- CdMg5S4Te2 (P3m1): DFT (PBEsol) volume of the conventional unit cell (Z = 1) 313.7 Å³, volume per atom 26.14 Å³
- CaGa2O4 (P21/c): r2SCAN meta-GGA volume of the conventional unit cell (56 atoms) 740.3 Å³
- ScNiRh2B2 (Cccm): r2SCAN-L volume of the conventional unit cell (Z = 4) 288.8 Å³, volume per atom 12.04 Å³
- CaAu5Zn (I-4m2): HSE06 hybrid DFT volume of the conventional unit cell 268.2 Å³, number of formula units Z 2
- Fe3Rh12Ir (P4/mmm): r2SCAN meta-GGA volume of the conventional unit cell (Z = 1) 217.3 Å³
- AgInSb (I4mm): r2SCAN+SOC volume of the conventional unit cell 142.4 Å³, number of atoms in the cell 6
- rock-salt AlSb (Fm-3m): DFT (PBE) volume of the conventional unit cell 190.7 Å³, number of formula units Z 4
- CsNbS3 (Amm2): DFT (PBEsol) volume of the conventional unit cell (10 atoms) 276.3 Å³
- MgZnSeTe (P3m1): MACE-MPA-0 (machine-learned potential) volume of the conventional unit cell 114.5 Å³, number of formula units Z 1
- CoNiSi (F-43m): DFT (PBE) volume of the conventional unit cell 154.1 Å³, number of formula units Z 4
- W2CoPd4Cu (P4/mmm): SevenNet-0 (machine-learned potential) volume of the conventional unit cell 114.3 Å³, number of atoms in the cell 8
- AuSnSb2 (Cmmm): DFT (PBEsol) volume of the conventional unit cell (Z = 2) 201.8 Å³
- Sr4CaCdAl14 (I-42m): SevenNet-0 (machine-learned potential) volume of the conventional unit cell 953.0 Å³, number of formula units Z 2, volume per atom 23.83 Å³
- MgZnHf2O6 (R3): r2SCAN meta-GGA volume of the conventional unit cell (hexagonal axes, 30 atoms) 340.6 Å³
- Tl3Ac2SbTe6 (C2/m): r2SCAN+rVV10 volume of the conventional unit cell (24 atoms) 904.3 Å³
- Rh4Cu2In2BC (I4/mmm): r2SCAN+SOC volume of the conventional unit cell (Z = 2) 267.8 Å³
- Ba3SrPt4Te4 (C2/m): r2SCAN meta-GGA volume of the conventional unit cell 685.6 Å³, number of formula units Z 2
- Ca2TiSe4 (Pnma): r2SCAN meta-GGA volume of the conventional unit cell (Z = 4) 821.8 Å³
- SrCdZn2S4 (I-42m): r2SCAN meta-GGA volume of the conventional unit cell 392.0 Å³, number of formula units Z 2
- Nd2Zr2O7 (Fd-3m): vdW-DF-cx volume of the conventional unit cell (Z = 8) 1214 Å³, volume per atom 13.79 Å³
- Ta4AlSi (I422): r2SCAN meta-GGA volume of the conventional unit cell (Z = 2) 198.1 Å³, volume per atom 16.51 Å³
- Hf2In2N (R-3m): r2SCAN meta-GGA volume of the conventional unit cell (hexagonal axes, 15 atoms) 279.6 Å³
- C9H10N4O2S (P-1): r2SCAN+rVV10 volume of the conventional unit cell (52 atoms) 493.5 Å³
- LiBe2CrO4 (P3m1): r2SCAN+U volume of the conventional unit cell 62.40 Å³, number of atoms in the cell 8